Computed values

Task: estimate the DFT (r2SCAN) result for LiN3 [R-3m].
Answer: unit cell volume (hexagonal axes, 12 atoms) 129.5 Å³

Q: What does DFT (r2SCAN) give for GeIrYb [P4/nmm]?
A: The cell volume is 116.5 Å³ and the number of formula units Z is 2.

Q: What does PET-OMat-S (machine-learned potential) give for AsNi2PS2 [P21]?
A: The conventional cell volume (12 atoms) is 178.1 Å³.

Task: estimate the DFT (PBE) result for AuI3Rb [C2/m].
Answer: cell volume V (20 atoms) 891.4 Å³

Task: estimate the EAM (force field) result for L12 FeNi3 [Pm-3m].
Answer: unit cell volume (4 atoms) 44.40 Å³ and volume per atom 11.10 Å³

Q: What does DFT (r2SCAN) give for K5N3Si [P-62m]?
A: The volume of the conventional unit cell is 200.4 Å³, the number of formula units Z is 1 and the volume per atom is 22.27 Å³.

Q: What does MACE-MPA-0 (machine-learned potential) give for GaLa2Pd4Pt2 [C2/m]?
A: The unit cell volume (Z = 2) is 351.8 Å³ and the volume per atom is 19.54 Å³.

Task: estimate the DFT (r2SCAN) result for PaIrAl5 [P4/mmm].
Answer: cell volume (Z = 1) 127.9 Å³ and volume per atom 18.27 Å³

Q: What does DFT (PBEsol) give for MgN2Ti [I41/amd]?
A: The unit cell volume (16 atoms) is 153.4 Å³ and the volume per atom is 9.585 Å³.

Task: estimate the PET-OMAD-S+D3(BJ) (machine-learned potential) result for LGSe [R3m].
Answer: unit cell volume (hexagonal axes, 12 atoms) 261.9 Å³

Task: estimate the DFT (PBEsol) result for AsGaIn4Sb4 [R3m].
Answer: unit cell volume (hexagonal axes, 30 atoms) 963.2 Å³

Task: estimate the DFT (r2SCAN) result for CoNbRh2 [Ama2] (remark: doubtful: the cells may be in different spin or electronic states, so their differences needn't come from the stated change).
Answer: volume of the unit cell (16 atoms) 218.1 Å³